DFT results

compound, symmetry, method, states at Fermi level with spin-orbit coupling [per eV per atom]
Bi4Ga2In5, "P-1, #2", r2SCAN+rVV10, 0.36